Simulation summary

Crystal  Symmetry  Method  Result
rhombohedral HgSnSe2  R3m, rhombohedral  PET-MAD-S 1.6+D3(BJ) (machine-learned potential)  unit cell volume (hexagonal axes) 358.0 Å³; number of formula units Z 3
orthorhombic ZnNi6W  Cmmm, orthorhombic  DFT (r2SCAN)  unit cell volume 181.0 Å³; number of formula units Z 2
hexagonal GaSc6Si2  P-62m, hexagonal  DFT (r2SCAN)  unit cell volume (Z = 1) 186.0 Å³
In2NbVO8  P2  PET-OMAD-S (machine-learned potential)  unit cell volume 138.4 Å³; number of atoms in the cell 12
Ga3Al2P4Sb  R3m  hybrid DFT (HSE06)  unit cell volume (hexagonal axes) 659.9 Å³; number of formula units Z 3
rhombohedral PbSnO3 (lead metastannate)  R32, rhombohedral  DFT-PBE  unit cell volume (hexagonal axes, 30 atoms) 463.5 Å³
tetragonal NbTi2Ge2  P4/mbm, tetragonal  DFT (r2SCAN)  unit cell volume 161.6 Å³; number of formula units Z 2; volume per atom 16.16 Å³
orthorhombic In2Rb  Imma, orthorhombic  DFT-PBEsol  unit cell volume 393.2 Å³; number of formula units Z 4